Calculated properties

According to PBEsol, tetragonal SnCoCdSe₄ in I-4, #82 (remark: not the ground state) has an elastic constant C44 of 22.67 GPa, a largest spin moment on one atom of 2.092 μB, a Poisson's ratio (Hill average) of 0.278, a longitudinal speed of sound in a polycrystal of 3.063 km/s, a transverse speed of sound in a polycrystal of 1.700 km/s and an elastic Debye temperature of 190.2 K.
According to r2SCAN, HfV5 in Cmmm (on the lattice of NbV5) has a calculated band gap of 0.00 eV.
At the r2SCAN level, cementite-type Pd₃Si shows a shear modulus of 48 GPa and a Young's modulus of 132 GPa.
Experiment gives CoP3 (Im-3) a band gap of 0.43 eV (skutterudite, 298 K). At the HSE06 level, CoP₃ skutterudite shows a calculated band gap of 0.00 eV.
At the r2SCAN level, hexagonal SnHfNi₂ in P6₃/mmc, #194 shows a states at Fermi level with spin-orbit coupling of 0.70 per eV per atom.
At the r2SCAN level, Al3B28 in P1 shows a states at the Fermi level per eV per atom of its element (Al 3p) of 0.052 and a states at the Fermi level per eV per atom of its element (B 2p) of 0.018.
At the r2SCAN level, orthorhombic AlRhRuSc in Pmmm, #47 shows an interband ε2 (0.5 eV) of 48, an interband ε2 (0.75 eV) of 25, an interband ε2 (1 eV) of 14, an interband ε2 (1.25 eV) of 13, an interband ε2 (1.5 eV) of 10 and an interband ε2 (2 eV) of 15.
At the r2SCAN level, cubic ThTl₂TeO₆ in Fm-3m, #225 shows a field gradient Vzz (Tl) of 0.00 ×10²¹ V/m², a field gradient Vzz (Th) of 0.00 ×10²¹ V/m², a field gradient Vzz (Te) of 0.00 ×10²¹ V/m², a field gradient Vzz (O) of 10.6 ×10²¹ V/m², a field gradient's asymmetry (O) of 0.00 and a quadrupole coupling size (O) of 6.57 MHz.